DFT results

When Ta2Rh5Al (Pbam) is calculated with r²SCAN, the energy above hull is 0.0 meV/atom, the cohesive energy is 6.63 eV/atom, the states at Fermi level is 0.13 per eV per atom, the unenhanced Sommerfeld coefficient is 2.40 mJ/(mol K²), the density is 12.91 g/cm³ and the formation energy with spin-orbit coupling is -0.793 eV/atom.